GaAl2P3 (Imm2, #44) / GFN1-xTB (tight binding) / unit-cell volume 260.8 Å³ / number of formula units Z 2 / volume per atom 21.74 Å³
YPt (Cmcm, #63) / r2SCAN / conventional cell volume 177.0 Å³ / number of atoms in the cell 8
Cs2ThPbS4 (P2/m, #10) / MS0 / cell volume (8 atoms) 258.8 Å³ / volume per atom 32.35 Å³
ordered Hf0.25Zr0.75O2 (Pmm2, #25) / PBE / conventional cell volume (12 atoms) 138.1 Å³
disodium tetrafluoroberyllate (Na2BeF4) (P-3m1, #164) / r2SCAN / unit cell volume (14 atoms) 163.2 Å³
BiO2 (Fm-3m) / r2SCAN / cell volume 161.9 Å³ / number of atoms in the cell 12 / volume per atom 13.49 Å³
YAu5 (F-43m, #216) / MACE-MPA-0 (machine-learned potential) / unit cell volume 477.1 Å³ / number of atoms in the cell 24
Rh3Pd3Zn3In2Ga (Cmm2, #35) / PBEsol / unit cell volume (Z = 2) 349.7 Å³ / volume per atom 14.57 Å³
ordered Sn0.5Ge0.25Si0.25 (Pmm2, #25) / GFN1-xTB (tight binding) / unit cell volume 110.5 Å³ / number of atoms in the cell 4
Ta2Mo (P-3m1) / r2SCAN / unit-cell volume (3 atoms) 51.51 Å³
ScZrN2 (C2/m, #12) / MACE-MPA-0 (machine-learned potential) / volume of the conventional unit cell 94.47 Å³ / number of atoms in the cell 8
W2MoS9 (Cmmm, #65) / WC / conventional cell volume 654.3 Å³ / number of formula units Z 2
ordered Hf0.5Zr0.5N (P4/mmm, #123) / RPBE / unit cell volume (4 atoms) 48.34 Å³
beta-tellurium(VI) oxide / r2SCAN / cell volume V (hexagonal axes, Z = 6) 275.6 Å³
La3CuGe3 (Imm2, #44) / r2SCAN / unit-cell volume 349.9 Å³ / number of formula units Z 2
Sr4CuFe3O12 (Im-3m, #229) / r²SCAN+U / volume of the unit cell (Z = 2) 452.4 Å³
ordered Ga0.875Al0.125P (P3m1, #156) / PET-OMat-S (machine-learned potential) / conventional cell volume (16 atoms) 334.4 Å³ / volume per atom 20.90 Å³
Ti6In2Se (Fm-3m, #225) / PBEsol / unit cell volume (36 atoms) 659.9 Å³ / volume per atom 18.33 Å³
Li2CdSiO4 (Pmn21, #31) / HSE06 / volume of the conventional unit cell (Z = 2) 176.0 Å³
HgMg3Te4 (Amm2, #38) / LDA / unit cell volume 520.3 Å³ / number of formula units Z 2
half-Heusler DyNiSb / LDA / unit-cell volume (Z = 4) 237.4 Å³
K3RbCdP2 (R3m, #160) / r2SCAN / volume of the conventional unit cell (hexagonal axes) 783.8 Å³ / number of formula units Z 3 / volume per atom 37.32 Å³
dicalcium lead tetraoxide (Ca2PbO4) (Pbam, #55) / r²SCAN+rVV10 / unit cell volume (Z = 2) 191.1 Å³
K2Li2ThS4 (C2/m, #12) / HSE06 / volume of the conventional unit cell 438.7 Å³ / number of formula units Z 2 / volume per atom 24.37 Å³
Sc6Os6InGa16 (Fm-3m) / r2SCAN / cell volume V 1953 Å³ / number of formula units Z 4
Fe13Si3 (Pm-3m, #221) / r2SCAN / volume of the conventional unit cell 181.0 Å³ / number of formula units Z 1
RbSc(SeO3)2 (P63mc, #186) / LAK / unit cell volume 334.6 Å³ / number of atoms in the cell 20 / volume per atom 16.73 Å³
Zn2TiON2 (Cmc21, #36) / r2SCAN / unit cell volume 290.6 Å³ / number of atoms in the cell 24
Hf4V (C2/m, #12) / r2SCAN / volume of the conventional unit cell 209.6 Å³ / number of formula units Z 2 / volume per atom 20.96 Å³
carborundum (SiC) (P63/mmc, #194) / PBEsol / volume of the conventional unit cell (4 atoms) 33.43 Å³
Pt5Pd (P2/m, #10) / HSE06 / unit cell volume 91.24 Å³ / number of atoms in the cell 6 / volume per atom 15.21 Å³
Na2Hf3S6 (C2/m, #12) / r2SCAN / unit cell volume 464.2 Å³ / number of atoms in the cell 22